Computed values

crystal	space group	method	result
Nb2 Pd1 Ti3	P4/mmm	DFT-HSE06	unit cell volume 100.0 Å³; number of formula units Z 1
C16H15N3OS	P-1	r²SCAN+rVV10	unit cell volume (72 atoms) 694.8 Å³; volume per atom 9.650 Å³
Ta2Mo3S10	Cm	r²SCAN+D3(BJ)	unit cell volume 550.0 Å³; number of formula units Z 2; volume per atom 18.33 Å³
As1 Na1 Pb1	P4/nmm	DFT-PBEsol	unit cell volume (6 atoms) 177.8 Å³
CrB-type strontium monosilicide	-	DFT-r2SCAN	unit cell volume 221.5 Å³; number of formula units Z 4
As1 Hg1 Pt5	P4/mmm	DFT-r2SCAN	unit cell volume (Z = 1) 115.9 Å³; volume per atom 16.55 Å³
VNbWRu3	P4mm	DFT-PBEsol	unit cell volume 86.54 Å³; number of atoms in the cell 6
A15 Mo3Ga	Pm-3n	DFT-r2SCAN	unit cell volume (Z = 2) 121.0 Å³
ordered Mg<sub>0.2</sub>Zn<sub>0.6</sub>Cd<sub>0.2</sub>Te	P1	DFT-r2SCAN	unit cell volume (10 atoms) 308.3 Å³; volume per atom 30.83 Å³
Li2IrSi3	P63/mmc	DFT-r2SCAN	unit cell volume (12 atoms) 169.2 Å³
I3 In2 Na1	Immm	DFT-r2SCAN	unit cell volume (Z = 2) 477.4 Å³
Al1 Fe4 V3	Pmmm	DFT-r2SCAN	unit cell volume (8 atoms) 100.2 Å³; volume per atom 12.53 Å³
ordered In<sub>0.25</sub>Ga<sub>0.25</sub>Al<sub>0.5</sub>Sb	Cm	PET-OMAD-S (machine-learned potential)	unit cell volume 483.4 Å³; number of atoms in the cell 16; volume per atom 30.21 Å³
BaAu2Al3	P6/mmm	DFT (LDA)	unit cell volume (6 atoms) 120.6 Å³
Rb6OTe2	P-31m	r²SCAN+rVV10	unit cell volume 383.8 Å³; number of atoms in the cell 9; volume per atom 42.65 Å³
Ba1 Bi1 Mn1 Sb1	I4/mmm	DFT-r2SCAN	unit cell volume (Z = 4) 515.4 Å³; volume per atom 32.21 Å³
wurtzite aluminum nitride	P6<sub>3</sub>mc	PET-OMAD-S (machine-learned potential)	unit cell volume (4 atoms) 41.86 Å³
ordered Rb<sub>0.5</sub>Li<sub>0.5</sub>AuS	Cmme	r²SCAN+rVV10	unit cell volume 552.5 Å³; number of atoms in the cell 24
Si1 Ta7	Cmcm	DFT-r2SCAN	unit cell volume (Z = 4) 562.6 Å³; volume per atom 17.58 Å³
cubic hafnium oxide	Fm-3m	DFT-PBE	unit cell volume 130.5 Å³; number of formula units Z 4
ordered MoSe<sub>0.25</sub>Te<sub>1.75</sub>	Pm	rVV10	unit cell volume (12 atoms) 311.5 Å³
C3 Ga3 Sc4 Ta2	C2/c	DFT-r2SCAN	unit cell volume 760.8 Å³; number of formula units Z 4
Al3 Ge1	Pm-3m	DFT-r2SCAN	unit cell volume (4 atoms) 66.08 Å³; volume per atom 16.52 Å³
Sc4 Y1 Zr1	Amm2	DFT-r2SCAN	unit cell volume (12 atoms) 310.1 Å³